Calculated properties

CdO (space group I4/m, No. 87) by DFT-r2SCAN -> energy above hull 171 meV/atom, cohesive energy 3.04 eV/atom, density 5.52 g/cm³ [lab value: CdO (Fm-3m): cohesive energy 148 kcal/mol, density 8.15 g/cm³ (293 K, crystalline)]
SnPtHoLi (space group F-43m, No. 216) by DFT-r2SCAN (remark: 4f levels left out) -> energy above hull 0.0 meV/atom, density 10.9 g/cm³, formation energy with spin-orbit coupling -1.001 eV/atom
MnCr2F8 (space group I-42m) by r2SCAN+U -> energy above hull 42 meV/atom, density 4.21 g/cm³
BiIrZr (space group F-43m, No. 216) by DFT-r2SCAN -> energy above hull 0.0 meV/atom, cohesive energy 5.82 eV/atom, density 12.23 g/cm³, formation energy with spin-orbit coupling -0.725 eV/atom
C6H3Br3N2 (space group Pca21, No. 29) by r2SCAN+rVV10 -> energy above hull 469 meV/atom, cohesive energy 4.54 eV/atom, density 2.73 g/cm³
In2CeTlBr6 (space group R3, No. 146) by r2SCAN+U -> energy above hull 50 meV/atom, density 4.38 g/cm³
ZnCr2P2O8 (space group C2/c, No. 15) by r2SCAN+U -> energy above hull 96 meV/atom, density 3.77 g/cm³
Na2TlPuO6 (space group P21/c) by DFT-r2SCAN -> energy above hull 48 meV/atom, cohesive energy 4.33 eV/atom, density 7.18 g/cm³, formation energy with spin-orbit coupling -1.923 eV/atom
CdS (space group P42/mnm, No. 136) by r2SCAN+rVV10 -> energy above hull 47 meV/atom, cohesive energy 2.94 eV/atom, density 4.57 g/cm³ [lab value: CdS (P63mc): cohesive energy 538 kJ/mol (heats of formation); CdS (greenockite, P63mc): density 4.9 g/cm³ (298 K)]
AcBa3Sb3 (space group Cc, No. 9) by r2SCAN+rVV10 -> energy above hull 0.0 meV/atom, cohesive energy 4.09 eV/atom, density 6.02 g/cm³, formation energy with spin-orbit coupling -1.396 eV/atom
Cs3AsS4 (space group Pnma) by r2SCAN+rVV10 -> energy above hull 0.0 meV/atom, cohesive energy 3.32 eV/atom, density 3.68 g/cm³
RbPu2Br5 (space group I4/mcm) by r2SCAN+U -> energy above hull 0.0 meV/atom, density 6.22 g/cm³
C20H11Cl2F3N4 (space group P-1, No. 2) by r2SCAN+rVV10 -> energy above hull 364 meV/atom, cohesive energy 5.22 eV/atom, density 1.55 g/cm³
C14H14AgClN4O6 (space group C2/c) by r2SCAN+rVV10 -> energy above hull 424 meV/atom, cohesive energy 4.70 eV/atom, density 2.10 g/cm³
RhPmH6 (space group R-3m, No. 166) by DFT-r2SCAN (remark: 4f levels left out) -> energy above hull 0.0 meV/atom, density 6.06 g/cm³
C17H13NO (space group P-1) by r2SCAN+rVV10 -> energy above hull 162 meV/atom, cohesive energy 5.35 eV/atom, density 1.39 g/cm³
Gd3WO9B (space group P63, No. 173) by DFT-r2SCAN -> energy above hull 0.0 meV/atom, cohesive energy 6.97 eV/atom, density 7.84 g/cm³, formation energy with spin-orbit coupling -3.269 eV/atom
LiSiH6I (space group P1, No. 1) by r2SCAN+rVV10 -> energy above hull 24 meV/atom, cohesive energy 2.72 eV/atom, density 1.88 g/cm³, formation energy with spin-orbit coupling -0.279 eV/atom
PuHgAc2O8 (space group P2/m, No. 10) by DFT-r2SCAN -> energy above hull 92 meV/atom, cohesive energy 5.26 eV/atom, density 8.64 g/cm³, formation energy with spin-orbit coupling -2.530 eV/atom
C11H14N2O5 (space group P-1, No. 2) by r2SCAN+rVV10 -> energy above hull 293 meV/atom, cohesive energy 4.70 eV/atom, density 1.45 g/cm³
PuPdNiO6 (space group P-31c, No. 163) by r2SCAN+U -> energy above hull 162 meV/atom, density 8.10 g/cm³
Nb3TeICl6 (space group P3m1) by r2SCAN+rVV10 -> energy above hull 8 meV/atom, cohesive energy 4.34 eV/atom, density 4.36 g/cm³, formation energy with spin-orbit coupling -1.410 eV/atom
TiCs2I4Cl2 (space group C2/m, No. 12) by r2SCAN+rVV10 -> energy above hull 35 meV/atom, cohesive energy 3.25 eV/atom, density 4.40 g/cm³, formation energy with spin-orbit coupling -1.588 eV/atom
Al7Se10 (space group R32, No. 155) by r2SCAN+rVV10 -> energy above hull 6 meV/atom, cohesive energy 4.10 eV/atom, density 3.78 g/cm³
WIn2O6 (space group P42/mnm, No. 136) by DFT-r2SCAN -> energy above hull 23 meV/atom, cohesive energy 5.35 eV/atom, density 7.63 g/cm³, formation energy with spin-orbit coupling -2.027 eV/atom
Mn3Fr2S4 (space group Ibam, No. 72) by r2SCAN+rVV10 -> energy above hull 0.0 meV/atom, density 5.12 g/cm³, formation energy with spin-orbit coupling -1.308 eV/atom
CuAsP (space group P21/c) by DFT-r2SCAN -> energy above hull 23 meV/atom, cohesive energy 3.46 eV/atom, density 5.27 g/cm³
C18H12N4 (space group P-1, No. 2) by r2SCAN+rVV10 -> energy above hull 289 meV/atom, cohesive energy 5.35 eV/atom, density 1.33 g/cm³
Y5Lu11O24 (space group P1, No. 1) by DFT-r2SCAN -> energy above hull 3 meV/atom, cohesive energy 7.27 eV/atom, density 8.04 g/cm³
SnSr2O4 (space group P42/ncm, No. 138) by DFT-r2SCAN -> energy above hull 0.0 meV/atom, cohesive energy 5.24 eV/atom, density 5.71 g/cm³, formation energy with spin-orbit coupling -2.639 eV/atom
K2CaTa2O7 (space group I4/mmm) by DFT-r2SCAN -> energy above hull 9 meV/atom, cohesive energy 6.27 eV/atom, density 5.80 g/cm³, formation energy with spin-orbit coupling -2.969 eV/atom
CoPS (space group Pbca, No. 61) by DFT-r2SCAN -> energy above hull 0.0 meV/atom, cohesive energy 4.30 eV/atom, density 5.07 g/cm³ [lab value: CoPS (pyrite-type derivative): density 5.08 g/cm³ (298 K, tetragonal, X-ray density)]